Computed values

When Mn3Fe2Cr(PO4)6 (P1) is calculated with r2SCAN+U, the valence band edge splitting ΔEv between spin channels is 0.09 eV and the spin splitting between the conduction band edges is 1.51 eV.
When TaNi2TeSe2 (P2_1/m) is calculated with r2SCAN+rVV10, the mean Bader basin volume V_Bader of Ni is 12.1 Å3, the mean Bader basin volume V_Bader of Ta is 13.6 Å3, the mean Bader basin volume V_Bader of Te is 30.4 Å3 and the mean Bader basin volume V_Bader of Se is 29.0 Å3.
When monoclinic dysprosia (C2/m) is calculated with hybrid DFT (HSE06) (remark: 4f levels left out), the calculated minimum direct band gap is 5.76 eV. In experiments on Dy2O3 (Ia-3), the band gap is 5.0 eV.
When MgZnHgO3 (P2/m) is calculated with hybrid DFT (HSE06), the average nearest-neighbor distance around Zn (CN = 6) is 2.140 Å and the average nearest-neighbor distance around Mg (CN = 6) is 2.129 Å.
When Tl2Ge2O5 (C2) is calculated with HSEsol, the calculated VBM–CBM gap is 3.58 eV.
When Pt3Sn2 (Pnma) is calculated with DFT (r2SCAN), the ρ is 14.58 g cm⁻³, the E_compound − E_competing phases is 83 meV/atom, the E_coh is 5.15 eV/atom and the total density of states (TDOS) at EF is 0.28 per eV per atom.
We ran r2SCAN+rVV10 on the (001) surface of CsDy3Se5 (Pnma) and found that its γ_surf is 0.55 J/m².
We ran HISS on MgZnHg4Se4Te2 (Cm) (under 2 GPa pressure) and found that its calculated smallest valence-to-conduction band gap at the same k-point is 1.131 eV.
When SnHg4Se5 (I-4) is calculated with DFT (r2SCAN), the lowest Γ-point phonon frequency excluding acoustic modes (imaginary reported as negative) is 13.11 cm^-1.
When ordered Ag2CdSiSe0.5S0.5Te3 (P1) is calculated with vdW-DF-C09, the calculated smallest valence-to-conduction band gap at the same k-point is 0.274 eV.
When CaLa2Te4 (I-42d) (300 K) is calculated with r2SCAN+rVV10, the ω at 50% κph accumulation is 40 cm^-1 and the ω at 90% κph accumulation is 108 cm^-1.
When valence-band holes in CaV2O2F8 (C2/m) is calculated with r2SCAN + SOC, the thermoelectric power at room temperature and a carrier density of 1e+18 cm⁻³ is 758 uV/K, the thermoelectric power at room temperature and a carrier density of 1e+19 cm⁻³ is 559 uV/K, the thermoelectric power at room temperature and a carrier density of 1e+20 cm⁻³ is 361 uV/K and the thermoelectric power at room temperature and a carrier density of 1e+21 cm⁻³ is 169 uV/K.
When Hf3Ni (P4/mmm) is calculated with MACE-MPA-0 (machine-learned potential), the lowest Γ-point phonon frequency excluding acoustic modes (imaginary reported as negative) is 73.64 cm^-1.
We ran DFT (r2SCAN) on Ba4Pt2Ag5 (P2/m) and found that its electronic density of states at the Fermi level N(EF) is 0.30 per eV per atom.
We ran r2SCAN+U on AgMnVCl6 (P-31c) and found that its electric field gradient Vzz at V is 7.48 ×10²¹ V/m², its asymmetry parameter η of the V EFG tensor is 0.00, its absolute value of the nuclear quadrupole coupling constant of vanadium is 9.40 MHz, its highest ν_NQR(V) is 2.01 MHz, its electric field gradient Vzz at Cl is -9.65 ×10²¹ V/m² and its asymmetry parameter η of the Cl EFG tensor is 0.63.
We ran r2SCAN shifted to the HSE06 gap on Ca5V3O13 (P6_3/m) and found that its photon energy at which the direct absorption coefficient reaches 1 μm⁻¹ is 3.46 eV, its calculated absorption onset relative to the band gap is 0.05 eV, its photon energy at which the direct absorption coefficient reaches 10 μm⁻¹ is 5.92 eV, its direct absorption coefficient at 589 nm is 0.00 per μm and its ideal solar cell efficiency for a 0.5 μm thick absorber with direct absorption only is 1.1 %.